DFT results

## tetragonal LaHf2Ir2 (I4/mmm)
r2SCAN meta-GGA results
magnetization M: 0.00 μ_B/atom

## trigonal Ce2O2(CN2) (P-3m1)
r2SCAN meta-GGA results
bulk modulus B: 108 GPa

## NbSiP (P4/nmm), +4.5% shear strain between [001] and [110]
r2SCAN meta-GGA results
lowest optical-branch frequency at the BZ center (negative for an imaginary mode): 131.4 cm^-1

## HfO2 (Pca21), O vacancy
r2SCAN meta-GGA results
(+2/+1) charge transition level above the VBM: 2.96 eV
(+1/0) charge transition level above the VBM: 3.11 eV
(0/-1) charge transition level above the VBM: 4.47 eV
(-1/-2) charge transition level above the VBM: 4.70 eV